Simulation summary

Q: What does r²SCAN give for Nb9Li7O18 (P-62m, #189)?
A: The volume of the conventional unit cell (Z = 1) is 352.2 Å³.

Q: What does revPBE+D3 give for tetragonal Zn3P2?
A: The volume of the conventional unit cell (Z = 8) is 703.6 Å³.

Q: What does r²SCAN+U give for NiCoF6 (C2/m)?
A: The volume of the conventional unit cell is 382.1 Å³ and the number of atoms in the cell is 32.

Q: What does PET-OMat-S (machine-learned potential) give for Cs3SO4H (P-43m, #215)?
A: The volume of the conventional unit cell (9 atoms) is 222.4 Å³.

Task: estimate the SevenNet-l3i5 (machine-learned potential) result for CrIr2Pd (R-3m).
Answer: volume of the conventional unit cell (hexagonal axes) 170.6 Å³ and number of formula units Z 3

Q: What does PBEsol give for Al3NiTa2 (R-3m, #166)?
A: The volume of the conventional unit cell (hexagonal axes, 18 atoms) is 260.6 Å³.

Q: What does r²SCAN+rVV10 give for ZnTl2O2Cl4 (C2/m, #12)?
A: The volume of the conventional unit cell (18 atoms) is 364.3 Å³.

Q: What does r²SCAN give for B2SbAs (R3m, #160)?
A: The volume of the conventional unit cell (hexagonal axes) is 382.8 Å³, the number of formula units Z is 6 and the volume per atom is 15.95 Å³.

Task: estimate the PBEsol result for Zn8Se3STe4 (I-4m2, #119).
Answer: volume of the conventional unit cell 789.7 Å³ and number of formula units Z 2

Q: What does vdW-DF2 give for Zn2MoO7Te (P21, #4)?
A: The volume of the conventional unit cell is 343.6 Å³, the number of atoms in the cell is 22 and the volume per atom is 15.62 Å³.

Task: estimate the PET-OMAD-S (machine-learned potential) result for V3Ir2 (P4/mmm).
Answer: volume of the conventional unit cell 133.0 Å³ and number of atoms in the cell 10

Q: What does PBEsol give for NaCl-type CaTe?
A: The volume of the conventional unit cell (Z = 4) is 249.9 Å³ and the volume per atom is 31.24 Å³.